Calculated properties

- Cs3Ag2CdCl9 (P-3m1): r2SCAN+rVV10 closest Ag–Cl contact distance 2.54 Å, closest Cd–Cl contact distance 2.59 Å, closest Cs–Cl contact distance 3.62 Å
- Cu6PdNi2 (P-6m2, no. 187): DFT (r2SCAN) first-neighbor distance r(Cu–Cu) 2.39 Å, closest Ni–Cu contact distance 2.49 Å, first-neighbor distance r(Pd–Pd) 2.54 Å
- Y7Ge3N2 (Cmmm, no. 65): DFT (r2SCAN) atomic volume 21.5 Å³ per atom
- V2P3O12 (P-1, no. 2): r2SCAN+U V-projected mean phonon frequency 338 1/cm, P-projected mean phonon frequency 624 1/cm, O-projected mean phonon frequency 507 1/cm
- Sn2Pd9Hf (P4/mmm, no. 123): DFT (r2SCAN) (ρλ)_max (worst transport axis) 41.1 ×10⁻¹⁶ Ω m²
- W4TbNa5O16 (I41/a, no. 88): DFT (r2SCAN) effective hole mass parallel to the ab plane 14 mₑ, hole effective mass along c 11 mₑ
- Ru2Co (P-3m1), (0001) surface, 18.9 Å film: MACE-MPA-0 (machine-learned potential) surface energy σ 2.49 J/m²
- tetragonal Sn(110) grown on orthorhombic Y3Ge4(001), lattice match 2: r2SCAN+rVV10 ideal work of separation 1.52 J/m², shortest distance across the interface 2.64 Å, work function of Sn minus that of Y3Ge4 1.52 eV
- CuCaAs (P63/mmc, no. 194), magnesium-for-copper substitution, in the growth that favours it most: r2SCAN with HSE06 band edges energy of formation for net charge +1 with the electron chemical potential at the VBM 1.27 eV, energy of formation for net charge 0 with the electron chemical potential at the VBM 1.77 eV
- CuIrCo2Sc4 (R-3m, no. 166): DFT (r2SCAN) C11 188 GPa, C12 69.7 GPa, C13 68.1 GPa, C33 193 GPa, C44 58.4 GPa, C14 -2.8 GPa
- La2OSeF2 (R-3m, no. 166), at 16 GPa: DFT-PBEsol harmonic average of the effective mass of holes over crystal directions 1.214 mₑ
- PuCaK2O6 (Fm-3m, no. 225): r2SCAN shifted to the HSE06 gap α_dir(589 nm) 0.00 per μm, ideal PCE at 0.5 μm absorber thickness (direct transitions only) 2.0 %
- Bi3As (R3m, no. 160): r2SCAN+rVV10 (remark: metallic, and in good metals electrons carry most of the heat) bulk/shear modulus ratio 2.19, vl 2.61 km/s, shear sound velocity 1.39 km/s, Debye-averaged speed of sound 1.55 km/s, Debye temp. 146 K, minimal lattice thermal conductivity (k_min) 0.30 W/(m·K)
- pseudowollastonite-type SrGeO3 (C2/c, no. 15), hole carriers: r2SCAN + SOC Seebeck coefficient S at T = 300 K and doping concentration 1e+18 cm⁻³ 707 uV/K, Seebeck coefficient S at T = 300 K and doping concentration 1e+19 cm⁻³ 509 uV/K, Seebeck coefficient S at T = 300 K and doping concentration 1e+20 cm⁻³ 312 uV/K, Seebeck coefficient S at T = 300 K and doping concentration 1e+21 cm⁻³ 126 uV/K
- Cu3Zn4Al (C2/m): DFT (r2SCAN) real part of the relative permittivity at 633 nm -9.3, ε2 at 633 nm 35
- InNpO4(OH)2 (P-1): r2SCAN shifted to the HSE06 gap n at 589 nm along the indicatrix axis 56° from the crystallographic c axis 1.84, refractive index at 589 nm for light polarized at 21° to a 2.17, refractive index at 589 nm in another direction 56° from the c axis 2.20
- scheelite-type LuVO4 (I41/a), +1.5% shear strain between [100] and [001]: DFT (r2SCAN) static dielectric constant ε0 15.9
- T2-phase NbNaO3: DFT (r2SCAN) closest Nb–O contact distance 1.98 Å, closest Na–O contact distance 2.50 Å
- MnGe (P63/mmc, no. 194), (20-23)-oriented surface: DFT (r2SCAN) work function 4.55 eV
- Pt3PdLa2P4 (P-4m2, no. 115): DFT (r2SCAN) computed bandgap energy 0.00 eV
- Ni4TiGeO8 (F-43m), start: r²SCAN: G₀W₀@r2SCAN G0W0 quasiparticle band gap (r2SCAN starting point) 3.76 eV, spin-conserving Eg^dir (G0W0/r²SCAN) 3.76 eV, energy separation between spin-up and spin-down conduction band edges from one-shot GW on r2SCAN 0.00 eV, valence band edge spin splitting (G0W0 on r2SCAN) 0.00 eV
- Ti2Si2O7 (C2/m, no. 12), (110)-oriented surface, outermost layer 2 O, subsurface Ti: r2SCAN+U magnetization integrated within the sphere around each topmost Ti atom 0.69 μ_B
- orthorhombic Pd3S(110) grown on α-W(110): r2SCAN+rVV10 ideal work of separation 3.99 J/m², shortest distance across the interface 2.42 Å, work function of Pd3S minus that of W 0.519 eV
- In2Ba4Se2S5 (P4/mbm, no. 127): r2SCAN+rVV10 and r2SCAN αe 1.53, electron polaron stabilization energy 42 meV, m*_pol (electron) 0.50 mₑ, average longitudinal optical (LO) phonon energy 27 meV
- TiAgF6 (P-1, no. 2): DFT (r2SCAN) C45 -0.2 GPa, C46 -8.5 GPa, C56 13.6 GPa
- PaLi2S3 (C2/m, no. 12): DFT (r2SCAN) Pa spin moment magnitude (with SOC) 0.82 μ_B
- Zn3RuMg2 (R-3m, no. 166): DFT (r2SCAN) G-modulus 49.2 GPa, Young's modulus E 127 GPa, Poisson coefficient 0.29, D_calc 6.09 g/cm^3, hydrostatic bulk modulus 100 GPa, universal elastic anisotropy index 0.50
- LaSe2 (C2/m, no. 12): DFT-PBEsol atomic volume 28.5 Å³ per atom
- bixbyite In2O3 (Ia-3, no. 206), hole carriers: r2SCAN + SOC (remark: The holes are so heavy that they may hop rather than move in bands, which the calculation assumes) Seebeck coefficient S at T = 900 K and doping concentration 1e+18 cm⁻³ 883 uV/K, Seebeck coefficient S at T = 900 K and doping concentration 1e+19 cm⁻³ 689 uV/K, Seebeck coefficient S at T = 900 K and doping concentration 1e+20 cm⁻³ 490 uV/K, Seebeck coefficient S at T = 900 K and doping concentration 1e+21 cm⁻³ 291 uV/K
- RbPuAs2O8 (C2/m, no. 12): r2SCAN+U distance to the convex hull 62 meV atom⁻¹, D_calc 4.63 g/cm^3
- RhTlK2Cl8 (P2/m, no. 10): r2SCAN+rVV10 shifted to the HSE06 gap computed absorption onset energy minus bandgap 0.17 eV, direct optical absorption onset E_onset at 10 μm⁻¹ 3.28 eV, α_dir(589 nm) 0.00 per μm, ideal PCE at 0.5 μm absorber thickness (direct transitions only) 9.5 %
- SnY (Cmcm, no. 63): the RPA on formation and cohesion (on r2SCAN's orbitals) atomisation energy per atom within the random phase approximation (RPA) 4.68 eV atom⁻¹